Cu2HgGeSe2Te2 (Fmm2)
functional: r2SCAN
unit cell volume (Z = 4): 829.5 Å³

Ag2Zn3 intermetallic (R-3m)
functional: r2SCAN+SOC
unit cell volume (hexagonal axes, Z = 3): 228.5 Å³

9M-barium iridium trioxide
functional: r2SCAN
cell volume: 841.8 Å³
number of atoms in the cell: 60
volume per atom: 14.03 Å³

δ′-dititanium nitride
functional: r2SCAN
cell volume V: 151.5 Å³
number of formula units Z: 4
volume per atom: 12.63 Å³

K3Pt7B2 (potassium platinum boride) (R-3m)
functional: r2SCAN
unit-cell volume (hexagonal axes): 622.1 Å³
number of formula units Z: 3

Hg2CdI6 (mercury cadmium iodide) (I-42m)
functional: r2SCAN
volume of the unit cell: 2038 Å³
number of atoms in the cell: 36

Ta2IrCu intermetallic (I4/mmm)
functional: LDA
conventional cell volume: 118.7 Å³
number of atoms in the cell: 8

Ca2LaS3 (calcium lanthanum sulfide) (P-3m1)
functional: r2SCAN
volume of the conventional unit cell: 143.3 Å³
number of atoms in the cell: 6

zircon-type terbium orthovanadate
functional: r2SCAN
unit cell volume (Z = 4): 322.3 Å³
volume per atom: 13.43 Å³

Ca3Cu4Zn4 intermetallic (I-43m)
functional: r2SCAN
cell volume: 416.5 Å³
number of atoms in the cell: 22

BeHgZnTe3 (Imm2)
functional: revPBE0
volume of the conventional unit cell (Z = 2): 348.9 Å³
volume per atom: 29.08 Å³

TaRuCu2 intermetallic (I4/mmm)
functional: PET-MAD-S 1.6 (machine-learned potential)
unit cell volume: 108.9 Å³
number of formula units Z: 2

Ag2Cu3 (P4/mmm)
functional: PBEsol
unit-cell volume: 134.9 Å³
number of formula units Z: 2
volume per atom: 13.49 Å³

Pt2Sc2O7 (Fd-3m)
functional: r2SCAN
volume of the conventional unit cell: 958.3 Å³
number of formula units Z: 8
volume per atom: 10.89 Å³

Co3Si (cobalt silicide) (P63/mmc)
functional: PET-MAD-S 1.6 (machine-learned potential)
cell volume V (8 atoms): 80.95 Å³

Li2LaBiTe4 (lithium lanthanum bismuth telluride) (P2/m)
functional: r2SCAN
volume of the unit cell (Z = 1): 248.2 Å³

Ca3Rh4Ge4 (I-43m)
functional: r2SCAN
conventional cell volume (Z = 2): 432.7 Å³

stannous chlorophosphate (Ama2)
functional: r2SCAN
unit cell volume: 571.5 Å³
number of formula units Z: 4

SrPbCl4 (strontium lead chloride) (P4/mmm)
functional: r2SCAN+rVV10
unit cell volume (6 atoms): 168.1 Å³

Ga2SeS (C2/m)
functional: LDA
volume of the conventional unit cell: 357.8 Å³
number of formula units Z: 4

Cu3ScIn2O6 (copper scandium indium oxide) (C2/m)
functional: HSE06
unit cell volume: 322.6 Å³
number of formula units Z: 2

Ga5N3P2 (R3m)
functional: PBEsol
volume of the conventional unit cell (hexagonal axes): 437.3 Å³
number of formula units Z: 3

Na7BiO6 (R3)
functional: r2SCANh
unit-cell volume (hexagonal axes): 565.3 Å³
number of atoms in the cell: 42
volume per atom: 13.46 Å³

Ba2SbTaO6 (Fm-3m)
functional: LDA
volume of the unit cell: 593.5 Å³
number of atoms in the cell: 40

ZnP2N4 (R-3)
functional: r2SCAN
volume of the unit cell (hexagonal axes): 1331 Å³
number of formula units Z: 18

Ga2GeSb (P3m1)
functional: r2SCAN+rVV10
volume of the conventional unit cell: 2018 Å³
number of atoms in the cell: 80

Ti6C5 (titanium carbide) (C2/m)
functional: r2SCAN
conventional cell volume: 244.2 Å³
number of atoms in the cell: 22

CGe2Si5 (Pmm2)
functional: r2SCAN
unit-cell volume: 142.8 Å³
number of atoms in the cell: 8

Pb2SeTe (P-4m2)
functional: PBE
cell volume V: 179.5 Å³
number of formula units Z: 1
volume per atom: 44.87 Å³

ZrNbN2 (zirconium niobium nitride) (Pmma)
functional: PBEsol
unit cell volume (Z = 2): 88.64 Å³

hcp aluminium
functional: SevenNet-l3i5 (machine-learned potential)
unit cell volume (2 atoms): 32.97 Å³

Ce3Ta2N6 (cerium tantalum nitride) (I4/mmm)
functional: r2SCAN
cell volume V (Z = 2): 322.1 Å³